[DFT-LDA] tetragonal IrVCaGe2 (I-4m2, #119) (remark: another spin order may be lower): magnetic moment per formula unit = 0.52 μB
[DFT-LDA] orthorhombic Ni4CoFeTa2 (Cmmm, #65) (remark: another spin order may be lower): magnetic moment per formula unit = 1.96 μB
[r²SCAN] Pd2PtAu2 (C2/m): total magnetic moment = 0.47 μB/formula unit
[r²SCAN] trigonal Ag9Ba (P-31m, #162): total magnetic moment per formula unit = 0.00 μB
[rVV10] trigonal Cr2VS6 (P-31m, #162) (remark: another spin order may be lower): total magnetic moment = 5.10 μB/formula unit
[r²SCAN] rhombohedral Pt2La3 (R-3, #148): total moment μ_tot = 0.00 μB per formula unit
[GGA-PBEsol] perovskite MnTlF3 (remark: not the ground state): total spin moment = 5.0 μB per formula unit
[GGA-PBEsol] tetragonal Mn2Ba2O5 (P4/mmm, #123) (remark: not the ground state): total spin moment = 7.51 μB/formula unit